cubic O4Sc2Zn [Fd-3m, cubic], Li replacing Zn by r2SCAN with HSE06 band edges -> (0/-1) charge transition level above the VBM 0.44 eV, (0/-1) charge transition level below the CBM 4.44 eV
Bi4Se3S3 [Pmc21], F on Se's site, site 2a at 0 0.05 0.71 by r2SCAN+rVV10 with HSE06 band edges (remark: further charges may be stable) -> (+1/-1) charge transition level above the VBM 1.61 eV, (+1/-1) charge transition level below the CBM 0.07 eV